YFe4Al8 in I4/mmm / DFT (r2SCAN) / bulk modulus B0: 118 GPa
LaY3Si4 in Pm, #6, 39% unlike-species pairs, Amm2 ordering / hybrid DFT (HSE06) / computed electronic band gap: 0.00 eV
Y3Zn9Al2 in Immm, #71 / DFT (r2SCAN) / mean Y Bader volume: 16.0 Å^3 / mean Zn Bader volume: 18.9 Å^3 / mean Al Bader volume: 14.8 Å^3
As2SSe2 in R-3m, #166 / rVV10 / lowest ω_opt(Γ) (< 0 if imaginary): 42.67 1/cm
B2 ruthenium monosilicide, iron dissolved at low concentration / DFT (r2SCAN) (remark: it replaces Si) / enthalpy of solution at saturation: 0.00 eV / ΔV on adding the solute: 0.7 Å³ per solute atom / impurity magnetic moment: 3.3 μB
RuCu2Al in F-43m / DFT (r2SCAN) / lowest ω_opt(Γ) (< 0 if imaginary): 177.6 1/cm
Ta3Tl in P4/mmm, at 3 GPa / PET-OMat-S (machine-learned potential) / lowest ω_opt(Γ) (< 0 if imaginary): 110.4 1/cm
Ti2Ni4Zn3 in C2/m / DFT (r2SCAN) / principal EFG component Vzz at the Ti site: 2.15 ×10²¹ V/m² / asymmetry parameter η of the Ti EFG tensor: 0.55 / size of the Ti NMR quadrupolar coupling CQ: 12.8 MHz / maximum titanium nuclear quadrupole resonance (NQR) frequency: 2.66 MHz
Mg2TaNb3N6 in C2/m, #12 / hybrid DFT (HSE06) / computed electronic band gap: 0.00 eV
Gd5Po2O10Cl3 in C2/m, #12 / DFT (r2SCAN) (remark: One compound that might be among its lowest competing phases, Po6Cl7 (structure by analogy, space group Pnnm, with 104 atoms in its primitive cell), went uncalculated, so the energy above the hull may be too low) / E_above_hull: 0.0 meV per atom
EuBi2O4I in P4/mmm, #123 / r²SCAN and HSE06 / largest ωLO among the polar modes: 507 1/cm
zirconium dodecaboride in Fm-3m, #225, (111) in-plane biaxial strain of +1.2% / DFT (LDA) / density of states within about 0.4 eV of the Fermi energy: 0.104 states/eV per atom